{"formula": "K3Cd3OCl8", "sg": "No. 1", "case": "middle pair", "xc": "r2SCAN", "remark": "doubtful: it includes the strain energy of another functional's geometry", "defect pairing energy (negative when pairing is favourable) [eV]": 0.093}
{"formula": "Ba2La2O5", "sg": "No. 62", "case": "at 300 K", "xc": "r2SCAN", "frequency below which phonons contribute 50% of κL [cm^-1]": 39, "frequency below which phonons contribute 90% of κL [cm^-1]": 205}
{"formula": "Sr2PdCd", "sg": "P4/mmm", "xc": "PET-MAD-S 1.6 (machine-learned potential)", "average volume per atom [Å^3/atom]": 28.8}
{"formula": "rock-salt SnTe(110)", "case": "SnTe-terminated, with SnTe beneath", "xc": "r2SCAN+rVV10", "shift of the outer Te atoms toward the vacuum, relative to the slab midplane [angstrom]": -0.04, "shift of the outer Sn atoms toward the vacuum, relative to the slab midplane [angstrom]": -0.16}
{"formula": "Cs2Rb3TlBr6", "sg": "C2/m", "xc": "r2SCAN+rVV10", "effective electron mass in the b direction [m_e]": 0.41, "effective electron mass in the c direction [m_e]": 0.76, "effective electron mass along a* [m_e]": 4.4}
{"formula": "FeCo7", "sg": "No. 225", "xc": "r2SCAN", "stiffness coefficient c11 [GPa]": 263, "stiffness coefficient c12 [GPa]": 177, "stiffness coefficient c44 [GPa]": 151}
{"formula": "La4Ag3Si", "sg": "P4/mmm", "xc": "r2SCAN", "occupation n_3p per Si atom": 2.8, "silicon 3p band centre (filled states only, Fermi level at zero) [eV]": -1.66}
{"formula": "TaNbFe2B2", "sg": "No. 38", "xc": "r2SCAN", "compression modulus [GPa]": 233}
{"formula": "Ti2PdIn", "sg": "No. 123", "xc": "r2SCAN", "occupation n_5p per In atom": 2.6, "indium 5p band centre (filled states only, Fermi level at zero) [eV]": -2.86}
{"formula": "Mg2Pt3In", "sg": "No. 164", "xc": "r2SCAN", "density of states at the Fermi level [per eV per atom]": 0.37}
{"formula": "amorphous BaTiO3", "xc": "r2SCAN+rVV10", "remark": "a learned potential made the glass; this method failed its lab check; its conductivities tend to be low", "Allen-Feldman thermal conductivity at 300 K [W m-1 K-1]": 0.517, "α(300 K) [mm²/s]": 0.264}
{"formula": "anti-K2NiF4-type Ba4Bi2O", "xc": "r2SCAN+rVV10 and r2SCAN", "mean optical dielectric constant": 8.93}
{"formula": "Cs3Tm2YS6", "sg": "No. 12", "xc": "HSE06", "remark": "4f levels left out", "calculated electronic band gap [eV]": 3.02}
{"formula": "MgMnSnO4", "sg": "Imma", "xc": "r2SCAN+U", "stiffness coefficient c11 [GPa]": 207, "stiffness coefficient c12 [GPa]": 81.4, "stiffness coefficient c13 [GPa]": 115, "stiffness coefficient c22 [GPa]": 286, "stiffness coefficient c23 [GPa]": 118, "stiffness coefficient c33 [GPa]": 196}
{"formula": "tetracalcium phosphate (Ca4O(PO4)2)", "xc": "HSE06", "calculated electronic band gap [eV]": 6.19}
{"formula": "AgBS2O8", "sg": "No. 130", "xc": "r2SCAN", "electron density-of-states effective mass [m_e]": 0.70, "conduction-band effective DOS at 300 K [cm^-3]": 1.5e+19, "energy of the next conduction band above the lowest one [eV]": 1.03, "hole effective mass [m_e]": 12, "m*_DOS,h [m_e]": 23, "Nv at 300 K [cm^-3]": 2.8e+21}